{"formula": "MgGa2GeO6", "sg": "C2/c", "case": "at 300 K", "xc": "DFT-r2SCAN", "lattice thermal conductivity within one 100 nm grain (a) [W/(m K)]": 2.9, "lattice thermal conductivity within one 100 nm grain (b) [W/(m K)]": 2.0, "lattice thermal conductivity within one 100 nm grain (c) [W/(m K)]": 2.5}
{"formula": "RbZn4P3", "sg": "P4/mmm", "case": "at 300 K", "xc": "DFT-r2SCAN", "lattice thermal conductivity within one 100 nm grain (a) [W/(m K)]": 2.1, "lattice thermal conductivity within one 100 nm grain (b) [W/(m K)]": 2.1, "lattice thermal conductivity within one 100 nm grain (c) [W/(m K)]": 0.65}
{"formula": "tetragonal barium gold oxide Ba5Au2O8", "sg": "I4/mmm, no. 139", "case": "for T = 600 K", "xc": "DFT-r2SCAN", "lattice thermal conductivity within one 100 nm grain (a) [W/(m K)]": 1.2, "lattice thermal conductivity within one 100 nm grain (b) [W/(m K)]": 1.2, "lattice thermal conductivity within one 100 nm grain (c) [W/(m K)]": 1.3}
{"formula": "MnAl2AsO8", "sg": "Cmmm", "case": "at 600 K", "xc": "r²SCAN+U", "lattice thermal conductivity within one 100 nm grain (a) [W/(m K)]": 8.5, "lattice thermal conductivity within one 100 nm grain (b) [W/(m K)]": 6.4, "lattice thermal conductivity within one 100 nm grain (c) [W/(m K)]": 14}
{"formula": "MgCd2Te3", "sg": "Cc", "case": "at 300 K", "xc": "r²SCAN+rVV10", "lattice thermal conductivity within one 100 nm grain (a) [W/(m K)]": 1.6, "lattice thermal conductivity within one 100 nm grain (b) [W/(m K)]": 1.5, "lattice thermal conductivity within one 100 nm grain (c) [W/(m K)]": 1.6}
{"formula": "rhombohedral manganese tungsten oxide Mn3WO6", "sg": "R3, no. 146", "case": "for T = 300 K", "xc": "r²SCAN+U", "lattice thermal conductivity within one 100 nm grain (a) [W/(m K)]": 2.6, "lattice thermal conductivity within one 100 nm grain (b) [W/(m K)]": 2.6, "lattice thermal conductivity within one 100 nm grain (c) [W/(m K)]": 2.3}
{"formula": "orthorhombic Tl3AsS4", "sg": "Pnma, no. 62", "case": "for T = 300 K", "xc": "r²SCAN+rVV10", "lattice thermal conductivity within one 100 nm grain (a) [W/(m K)]": 0.30, "lattice thermal conductivity within one 100 nm grain (b) [W/(m K)]": 0.28, "lattice thermal conductivity within one 100 nm grain (c) [W/(m K)]": 0.26}
{"formula": "AgInGa4Te8", "sg": "C2", "case": "at 300 K", "xc": "r²SCAN+rVV10", "lattice thermal conductivity within one 100 nm grain (a) [W/(m K)]": 1.4, "lattice thermal conductivity within one 100 nm grain (b) [W/(m K)]": 1.5, "lattice thermal conductivity within one 100 nm grain (c) [W/(m K)]": 1.4}
{"formula": "trigonal strontium platinum ruthenium oxide SrPtRuO6", "sg": "P312, no. 149", "case": "for T = 300 K", "xc": "DFT-r2SCAN", "remark": "metallic, and in good metals electrons carry most of the heat; the lattice part leaves out scattering by electrons, so may be too high", "lattice thermal conductivity within one 100 nm grain (a) [W/(m K)]": 5.2, "lattice thermal conductivity within one 100 nm grain (b) [W/(m K)]": 5.2, "lattice thermal conductivity within one 100 nm grain (c) [W/(m K)]": 2.1}
{"formula": "rhombohedral barium iron uranium sulfide Ba3FeUS6", "sg": "R-3c, no. 167", "case": "for T = 300 K", "xc": "r²SCAN+rVV10", "lattice thermal conductivity within one 100 nm grain (a) [W/(m K)]": 0.95, "lattice thermal conductivity within one 100 nm grain (b) [W/(m K)]": 0.95, "lattice thermal conductivity within one 100 nm grain (c) [W/(m K)]": 1.4}
{"formula": "orthorhombic barium zincate", "sg": "Cmcm, no. 63", "case": "for T = 300 K", "xc": "DFT-r2SCAN", "lattice thermal conductivity within one 100 nm grain (a) [W/(m K)]": 4.5, "lattice thermal conductivity within one 100 nm grain (b) [W/(m K)]": 2.3, "lattice thermal conductivity within one 100 nm grain (c) [W/(m K)]": 3.2}
{"formula": "monoclinic magnesium cadmium selenide Mg2CdSe3", "sg": "Cc, no. 9", "case": "for T = 300 K", "xc": "r²SCAN+rVV10", "lattice thermal conductivity within one 100 nm grain (a) [W/(m K)]": 2.8, "lattice thermal conductivity within one 100 nm grain (b) [W/(m K)]": 2.4, "lattice thermal conductivity within one 100 nm grain (c) [W/(m K)]": 2.9}